{"compound": "tetragonal V2Co3Sn2", "space_group": "P-4m2, no. 115", "method": "r2SCAN meta-GGA", "volume [Å³/atom]": 15}
{"compound": "SrxCa1−xV3O7 (x = 0.625)", "space_group": "Pnma, no. 62", "system": "substitutionally disordered alloy", "method": "r2SCAN+U", "volume [Å³/atom]": 13}
{"compound": "orthorhombic Sn2C3Si3", "space_group": "Amm2, no. 38", "method": "r2SCAN meta-GGA", "volume [Å³/atom]": 15}
{"compound": "monoclinic Zr4V3CrGe4", "space_group": "C2/m, no. 12", "method": "r2SCAN+rVV10", "volume [Å³/atom]": 17}